First-principles data

Sc<sub>2</sub>In<sub>2</sub>AlN<sub>5</sub> (space group Imm2) | PBEsol | unit-cell volume 225.0 Å³ | number of formula units Z 2 | volume per atom 11.25 Å³
Bi<sub>2</sub>AlFeO<sub>6</sub> (space group R3) | MACE-MPA-0 (machine-learned potential) (remark: not the ground state) | unit-cell volume (hexagonal axes, Z = 3) 370.7 Å³
Ta<sub>2</sub>NbMo<sub>13</sub> (space group P4/mmm) | r2SCAN+D3(BJ)-ATM | unit-cell volume (Z = 1) 254.0 Å³
RbAuTe<sub>2</sub> (space group P4/mbm) | r2SCAN+rVV10 | unit-cell volume 277.9 Å³ | number of formula units Z 2
Ta2HfS2Se4 (space group P3m1) | r2SCAN+D3(BJ) | unit-cell volume (Z = 1) 204.5 Å³
In2ZnTe2 (space group P21/m) | PET-OMAD-S (machine-learned potential) | unit-cell volume (10 atoms) 278.7 Å³
C<sub>11</sub>H<sub>11</sub>Cl<sub>4</sub>N<sub>3</sub>OPd (space group P-1) | r2SCAN+rVV10 | unit-cell volume (Z = 2) 695.6 Å³
Li5VO2F4 (space group P31m) | r2SCAN+U | unit-cell volume (Z = 3) 290.9 Å³
CaCdGe (space group P4/nmm) | PBE | unit-cell volume (Z = 2) 145.6 Å³
BaCdTe<sub>2</sub> (space group I4/mcm) | r2SCAN+rVV10 | unit-cell volume 529.4 Å³ | number of atoms in the cell 16
CoNi<sub>2</sub>Si<sub>6</sub> (space group P-3m1) | PBEsol | unit-cell volume 114.6 Å³ | number of formula units Z 1
As<sub>6</sub>WO<sub>12</sub> (space group R-3) | PBEsol | unit-cell volume (hexagonal axes, Z = 3) 826.6 Å³ | volume per atom 14.50 Å³
MoSi2-type Ti<sub>2</sub>Zn (space group I4/mmm) | r2SCAN+SOC | unit-cell volume 96.48 Å³ | number of atoms in the cell 6
m-ZrO<sub>2</sub> | rigid-ion Morse (force field) | unit-cell volume 141.6 Å³ | number of formula units Z 4
BTe (space group P-3m1) | rVV10 | unit-cell volume 86.01 Å³ | number of formula units Z 2 | volume per atom 21.50 Å³
Zn<sub>2</sub>InAs<sub>2</sub> (space group P-3m1) | r2SCAN | unit-cell volume 103.8 Å³ | number of formula units Z 1
NbAl<sub>6</sub> (space group C2/m) | HSE06 | unit-cell volume 231.7 Å³ | number of atoms in the cell 14
W₂MoHfSi₄ (space group Pmmm, #47) | r2SCAN | unit-cell volume 119.9 Å³ | number of atoms in the cell 8
W<sub>2</sub>RuNi (space group P4/mmm) | HSE06 | unit-cell volume (Z = 1) 54.99 Å³
V2C (space group P-3m1) | PBE | unit-cell volume 32.73 Å³ | number of formula units Z 1 | volume per atom 10.91 Å³
hexagonal diamond Si (space group P6<sub>3</sub>/mmc) | PET-OMAD-S (machine-learned potential) | unit-cell volume (4 atoms) 80.12 Å³
Cu3GaS4 (space group Pmn21) | r2SCAN | unit-cell volume (16 atoms) 287.2 Å³
Y<sub>2</sub>ZnRuO<sub>6</sub> (space group P2<sub>1</sub>/m) | HSE06 | unit-cell volume (20 atoms) 244.4 Å³
Sb2Te3 (space group Pnma) | MACE-MPA-0+D3(BJ) (machine-learned potential) | unit-cell volume 648.8 Å³ | number of formula units Z 4 | volume per atom 32.44 Å³